| Formula | Space group | Method | Co–Co nearest-neighbor distance [Å] | Distance between the nearest scandium and cobalt atoms [Å] | Distance between the nearest scandium and bismuth atoms [Å] |
|---|---|---|---|---|---|
| Sc12Co6Bi | Im-3, no. 204 | r2SCAN meta-GGA | 2.12 | 2.42 | 3.26 |